DFT results

Task: estimate the r2SCAN+U+rVV10 result for monoclinic Mn(SO4)2 (#12).
Answer: nearest-neighbour bond length d(S–O) 1.42 angstrom and nearest-neighbour bond length d(Mn–O) 1.91 angstrom

Task: estimate the r2SCAN meta-GGA result for monoclinic La2AgAl2 (#12).
Answer: nearest-neighbour bond length d(Ag–Al) 2.67 angstrom and nearest-neighbour bond length d(La–Ag) 2.93 angstrom

Q: What does r2SCAN+U give for rhombohedral TlBe2WF8 (#148)?
A: The nearest-neighbour bond length d(Be–F) is 1.48 angstrom, the nearest-neighbour bond length d(W–F) is 2.08 angstrom and the nearest-neighbour bond length d(Tl–F) is 2.91 angstrom.

Q: What does r2SCAN+U give for Cr2O3 (R-3)?
A: The nearest-neighbour bond length d(Cr–O) is 1.98 angstrom.

Task: estimate the r2SCAN meta-GGA result for rhombohedral Sc4NiPd2Zn (#166).
Answer: nearest-neighbour bond length d(Sc–Ni) 2.73 angstrom, nearest-neighbour bond length d(Sc–Pd) 2.79 angstrom and nearest-neighbour bond length d(Sc–Zn) 2.87 angstrom

Task: estimate the r2SCAN meta-GGA result for orthorhombic Tb3Zn11 (#71).
Answer: nearest-neighbour Zn–Zn distance 2.45 angstrom and nearest-neighbour bond length d(Tb–Zn) 3.01 angstrom

Task: estimate the r2SCAN meta-GGA result for NaMoO2(PO4) (P21/c).
Answer: nearest-neighbour bond length d(P–O) 1.52 angstrom, nearest-neighbour bond length d(Mo–O) 1.70 angstrom and nearest-neighbour bond length d(Na–O) 2.34 angstrom

Task: estimate the r2SCAN meta-GGA result for monoclinic Mg4Ni2Ga3 (#12).
Answer: nearest-neighbour bond length d(Ni–Ga) 2.45 angstrom and nearest-neighbour bond length d(Mg–Ni) 2.60 angstrom

Q: What does r2SCAN meta-GGA give for cubic GdHO (#216)?
A: The nearest-neighbour bond length d(Gd–H) is 2.32 angstrom and the nearest-neighbour bond length d(Gd–O) is 2.32 angstrom.

Q: What does r2SCAN meta-GGA give for BaCa3(CO3)4 (R32)?
A: The nearest-neighbour bond length d(C–O) is 1.28 angstrom, the nearest-neighbour bond length d(Ca–O) is 2.29 angstrom and the nearest-neighbour bond length d(Ba–O) is 2.68 angstrom.

Task: estimate the r2SCAN meta-GGA result for monoclinic Rb2HPO4·2H2O (#14).
Answer: nearest-neighbour bond length d(H–O) 0.98 angstrom, nearest-neighbour bond length d(P–O) 1.53 angstrom and nearest-neighbour bond length d(Rb–O) 2.83 angstrom

Q: What does r2SCAN+rVV10 give for triclinic C9H7NaO7 (#2)?
A: The nearest-neighbour bond length d(H–O) is 0.97 angstrom, the nearest-neighbour bond length d(H–C) is 1.08 angstrom, the nearest-neighbour bond length d(C–O) is 1.22 angstrom, the nearest-neighbour C–C distance is 1.39 angstrom and the nearest-neighbour bond length d(Na–O) is 2.32 angstrom.